| crystal | space group | system | theory | γ [mJ/(mol K²)] |
|---|---|---|---|---|
| Al₅Ni₂Co₂Ir | R3m | - | PBEsol+DMFT | 24.97 |
| MnNbZn4 | F-43m | - | PBEsol+DMFT | 6.390 |
| Li₃RhLa₄ | Pmm2 | in the unit cell of La₄RhCu₃ | PBEsol+DMFT | 15.392 |
| ReVSe₃Te | Pm | -1% (001) biaxial strain | PBEsol+DMFT | 4.476 |